Computed values

When SrAu<sub>5</sub> [P6/mmm] is calculated with DFT (r2SCAN), the superconducting gap Δ is 0.068 meV, the London penetration depth λ<sub>L</sub> is 39 nm, the coherence length is 2000 nm, the electronic specific heat coefficient γ including electron-phonon enhancement is 7.0 mJ/(K² mol of formula units), the electronic density of states N(E<sub>F</sub>) for both spin directions is 0.33 per eV per atom and the ħω_p is 6.2 eV.
When LaPdAu4 [P-6m2] is calculated with PBEsol with spin–orbit coupling, the superconducting gap Δ is 0.018 meV, the London penetration depth λ<sub>L</sub> is 59 nm, the coherence length is 4600 nm, the electronic specific heat coefficient γ including electron-phonon enhancement is 8.4 mJ/(K² mol of formula units), the electronic density of states N(E<sub>F</sub>) for both spin directions is 0.42 per eV per atom and the ħω_p is 4.0 eV.
When Mg<sub>4</sub>RuIrGe<sub>2</sub> [P-6m2] is calculated with DFT (r2SCAN), the superconducting gap Δ is 0.28 meV, the relative width of the superconducting gap distribution is 140 %, the London penetration depth λ<sub>L</sub> is 49 nm, the coherence length is 260 nm, the electronic specific heat coefficient γ including electron-phonon enhancement is 16 mJ/(K² mol of formula units) and the electronic density of states N(E<sub>F</sub>) for both spin directions is 0.55 per eV per atom.